Computed values

We ran PBEsol on cubic MoC and found that its cell volume is 81.10 Å³ and its number of formula units Z is 4.
We ran rev-vdW-DF2 on monoclinic InSbS4 (P2/m) and found that its cell volume (6 atoms) is 137.4 Å³ and its volume per atom is 22.91 Å³.
We ran optB88-vdW on monoclinic TiNbSe4 (P2/m) and found that its cell volume is 136.4 Å³, its number of atoms in the cell is 6 and its volume per atom is 22.73 Å³.
When L12 Pt3Sn (Pm-3m) is calculated with PBEsol, the cell volume (Z = 1) is 64.10 Å³ and the volume per atom is 16.02 Å³.
We ran r2SCAN on trigonal NaAu3Se2 (P-3m1) and found that its cell volume (6 atoms) is 161.0 Å³.
When orthorhombic In2Al3As4Sb (Imm2) is calculated with PET-OMat-S (machine-learned potential), the cell volume is 542.5 Å³ and the number of formula units Z is 2.
When tetragonal Ti5W4Ir (P4/mmm) is calculated with HSE06, the cell volume is 155.4 Å³, the number of atoms in the cell is 10 and the volume per atom is 15.54 Å³.
We ran r2SCAN on Ca2GeN2 (P42/mbc) and found that its cell volume (Z = 8) is 624.4 Å³ and its volume per atom is 15.61 Å³.
We ran GAM on cubic Ba2CuSeO6 (Fm-3m) and found that its cell volume (Z = 4) is 550.1 Å³ and its volume per atom is 13.75 Å³.
We ran r2SCAN on In5AlP5Bi (P3m1) and found that its cell volume (12 atoms) is 319.4 Å³ and its volume per atom is 26.62 Å³.
When Ba3CrNp2O9 (P-3m1) is calculated with r2SCAN, the cell volume is 228.6 Å³, the number of formula units Z is 1 and the volume per atom is 15.24 Å³.
We ran r2SCAN on Be2TeO (Cm) and found that its cell volume (24 atoms) is 400.4 Å³.
When AgCu2Ti (F-43m) is calculated with EAM (force field), the cell volume (Z = 4) is 243.3 Å³.
We ran r2SCAN+rVV10 on orthorhombic PbYMn2Te8 (Pmma) and found that its cell volume is 761.0 Å³ and its number of atoms in the cell is 24.
We ran AM05 on rhombohedral CsBrF6 (R-3m) and found that its cell volume (hexagonal axes) is 465.8 Å³ and its number of atoms in the cell is 24.
When orthorhombic Mg4Zn3O7 (Imm2) is calculated with MACE-MPA-0+D3(BJ) (machine-learned potential), the cell volume is 269.1 Å³ and the number of atoms in the cell is 28.
We ran r2SCAN on monoclinic CsLiHgF4 (P21/m) and found that its cell volume is 235.9 Å³ and its number of formula units Z is 2.
We ran MACE-MPA-0 (machine-learned potential) on tetragonal AgCu3 (P4/mmm) and found that its cell volume is 54.24 Å³ and its number of atoms in the cell is 4.
We ran mBEEF on monoclinic Ag3Tl2BiO6 (C2/m) and found that its cell volume (Z = 2) is 413.3 Å³.
When 3R-WS2 is calculated with r2SCAN+D3(BJ), the cell volume (hexagonal axes, 9 atoms) is 161.6 Å³ and the volume per atom is 17.95 Å³.
When TaWRe (Amm2) is calculated with PBEsol, the cell volume (Z = 4) is 190.4 Å³.
When cubic NiAlP (F-43m) is calculated with r2SCAN, the cell volume is 160.2 Å³, the number of formula units Z is 4 and the volume per atom is 13.35 Å³.
When orthorhombic Ni2Pd2Cu (Cmcm) is calculated with PBEsol, the cell volume (20 atoms) is 247.4 Å³ and the volume per atom is 12.37 Å³.
When hexagonal RuGa2Al6 (P-62m) is calculated with r2SCAN+rVV10, the cell volume (9 atoms) is 141.3 Å³.
When cubic Ti3Hg (Pm-3m) is calculated with LDA, the cell volume (4 atoms) is 65.83 Å³.
We ran HSE06 on tetragonal MgYZn2Pb (I-4m2) and found that its cell volume is 219.1 Å³, its number of formula units Z is 2 and its volume per atom is 21.91 Å³.
When triclinic Ir4PdB4 (P-1) is calculated with r2SCAN, the cell volume is 114.8 Å³ and the number of formula units Z is 1.
When monoclinic Ta3Nb3P4N2 (C2) is calculated with PBE, the cell volume is 344.6 Å³ and the number of formula units Z is 2.
When ZnAl2SnN4 (P-42m) is calculated with r2SCAN, the cell volume is 94.56 Å³, the number of formula units Z is 1 and the volume per atom is 11.82 Å³.
We ran PBE on CrB-type ScSi (Cmcm) and found that its cell volume (Z = 4) is 145.2 Å³.
When tetragonal Mg3ZnO4 (P4/nmm) is calculated with SOGGA, the cell volume is 150.6 Å³, the number of formula units Z is 2 and the volume per atom is 9.410 Å³.
We ran MACE-MPA-0 (machine-learned potential) on orthorhombic HfVCr2N2 (Amm2) and found that its cell volume is 135.2 Å³, its number of formula units Z is 2 and its volume per atom is 11.26 Å³.